First-principles data

| Crystal | Space group | Case | Method | Remark | Result |
|---|---|---|---|---|---|
| HgAs2O6 | P-31m | at 600 K | r²SCAN | - | phononic part of the thermal conductivity for heat flow along the crystallographic a axis 5.6 W/m-K; lattice thermal conductivity along the b axis 5.6 W/m-K; lattice part of the thermal conductivity along c 1.9 W/m-K |
| c-In2O3 | - | magnesium-nitrogen pair (Mg_In–N_O) | PBE0 | at or just beyond a band edge in HSE06 | (1−/2−) thermodynamic transition level above the valence band edge 3.02 eV; (1−/2−) thermodynamic transition level below the conduction band edge 0.28 eV |
| amorphous In0.51Sn0.24Si0.14Ga0.11O1.69 | - | - | r²SCAN | a learned potential made the glass | total dielectric constant (electronic + ionic) 14.103 |
| CaCu3Ir4O12 | Im-3 | - | r²SCAN | - | intraband plasma frequency 1.65 eV; r.m.s. Fermi speed 1.78 ×10⁵ m/s; product of resistivity and mean free path 35.5 ×10⁻¹⁶ Ω m²; transport spin polarisation -92 % |
| Mo2Cu3O9 (1 0 1) surface | Pnma, no. 62 | 2 O (out of 3 O) termination above Cu, 2 O (out of 3 O), Mo (out of MoO), O (out of MoO), O (out of 3 O), Mo, O (out of 3 O) and O | r²SCAN | - | displacement of surface oxygen atoms away from the middle of the slab -0.03 angstrom |
| Cu5Pt5Sr2 | Pmmm, no. 47 | - | r²SCAN | - | stiffness coefficient c44 58.7 GPa; stiffness coefficient c55 57.1 GPa; stiffness coefficient c66 61.7 GPa |
| Ba3As2O8 | R-3m, no. 166 | gadolinium substitutional on barium, site 3a at 0 0 0 | r2SCAN with HSE06 band edges | 4f levels left out | (1+/1−) thermodynamic transition level below the conduction band edge 2.01 eV |
| Zn2Ca3Ge3 | Cmcm, no. 63 | - | r²SCAN | - | N(E_F) 0.080 per eV per atom |
| SrCu2S2 | I41/amd | - | r²SCAN | - | effective mass of holes in the a–b plane 0.68 m_0; effective hole mass along the crystallographic c axis 6.0 m_0 |
| IrFe2 | C2/m, no. 12 | - | r²SCAN | - | μ_0M_s 1.96 T; P(E_F) -32 % |
| InSbS3 | Pnma | Mg on In's site, in the growth that favours it most | r2SCAN+rVV10 with HSE06 band edges | further charges may be stable | energy of defect formation with the Fermi level at the gap centre 0.40 eV |
| Al2CoO4 | P4122, no. 91 | neutral oxygen monovacancy | r2SCAN+U+rVV10 | - | total magnetic moment change ΔM upon vacancy formation 0.00 μ_B |
| Au(111)/ML BiOBr | - | - | r2SCAN+rVV10 with HSE06 band edges | this method failed a lab check: a barrier's change between two contacts, against spectra | hole Schottky barrier 3.161 eV |
| PtRb4AsP | C2/m, no. 12 | - | MACE-MPA-0 (machine-learned potential) | - | V/N 40.3 A^3/atom |
| In5PdLa3 | P-62m, no. 189 | - | r²SCAN | - | N_5d(E_F) of La in states/(eV·La atom) 0.59; N_4f(E_F) of La in states/(eV·La atom) 0.058; N_4d(E_F) of Pd in states/(eV·Pd atom) 0.18; N_5s(E_F) of In in states/(eV·In atom) 0.063; N_5p(E_F) of In in states/(eV·In atom) 0.19 |
| PtMnSbO6 | Pc, no. 7 | - | r2SCAN+U | - | convex hull distance ΔE_hull 16 meV per atom; mass density 7.85 g/cm3; DFT+SOC formation energy -1.452 eV per atom |